First-principles data

## YPSe$_2$S$_2$ (P$\bar{1}$, #2), evaluated at temperature T = 600 K
r2SCAN+rVV10 results
lattice thermal conductivity: 1.1 W/(m K)
isotopically pure lattice thermal conductivity: 1.1 W/(m K)
lattice thermal conductivity in 100 nm grains: 0.90 W/(m K)
lattice thermal diffusivity: 0.67 mm²/s
isochoric heat capacity: 1.61 MJ/(m³ K)
heat capacity weighted anharmonic linewidth percent of frequency: 3.4

## lacunar spinel GaTa$_4$Se$_8$
r2SCAN meta-GGA results
field gradient Vzz (Ga): 0.00 ×10²¹ V/m²
field gradient Vzz (Ta): 3.06 ×10²¹ V/m²
field gradient's asymmetry (Ta): 0.00
quadrupole coupling size (Ta): 234 MHz
highest NQR line (Ta): 50.2 MHz

## Hg2CdS3 (Cmc21), at 300 K
r2SCAN+rVV10 results
lattice thermal conductivity: 0.56 W/(m K)
isotopically pure lattice thermal conductivity: 0.56 W/(m K)
lattice thermal conductivity in 100 nm grains: 0.50 W/(m K)
lattice thermal diffusivity: 0.37 mm²/s
isochoric heat capacity: 1.53 MJ/(m³ K)
heat capacity weighted anharmonic linewidth percent of frequency: 7.1

## BaAgAs (P6$_3$/mmc, #194)
HSE06 + SOC results
undoped carriers of each sign (600 K): 2.7e+16 per cm³
undoped carriers of each sign (900 K): 6.7e+17 per cm³

## Y$_3$Pt$_2$Au (P4/mmm, #123)
r2SCAN meta-GGA results
width of hyperbolic range: 0.00 eV
mean interband ε2 from 800 to 2500 nm: 17

## SrSnF$_6$ (Fm$\bar{3}$m, #225), hydrogen interstitial (H$_\text{i}$)
HSE06 hybrid DFT results
remark: further charges may be stable
transition level above valence band (+1/-1): 6.09 eV
transition level below conduction band (+1/-1): 2.00 eV

## NbSe$_2$Cl$_2$ (P$\bar{1}$, #2), oxygen replacing chlorine (O$_\text{Cl}$), atomic position 2i: 0.16, 0.99, 0.78
r2SCAN+rVV10 with HSE06 band edges results
emission width at 300 K (hole capture at charge -1): 0.38 eV

## Cs2PdI2Br4 (No. 139), 300 K
r2SCAN+rVV10 results
lattice thermal conductivity (a): 0.43 W/(m K)
lattice thermal conductivity (b): 0.43 W/(m K)
lattice thermal conductivity (c): 0.50 W/(m K)